{"formula": "rock-salt TbN", "case": "holes", "xc": "HSE", "peak thermoelectric power factor per relaxation time at 300 K [×10¹⁰ W/(m K² s)]": 12, "peak thermoelectric power factor per relaxation time at 600 K [×10¹⁰ W/(m K² s)]": 45, "peak thermoelectric power factor per relaxation time at 900 K [×10¹⁰ W/(m K² s)]": 110}
{"formula": "ZrSi2O6", "sg": "C2/c", "case": "holes", "xc": "r2SCAN+SOC", "peak thermoelectric power factor per relaxation time at 300 K [×10¹⁰ W/(m K² s)]": 14, "peak thermoelectric power factor per relaxation time at 600 K [×10¹⁰ W/(m K² s)]": 22, "peak thermoelectric power factor per relaxation time at 900 K [×10¹⁰ W/(m K² s)]": 23}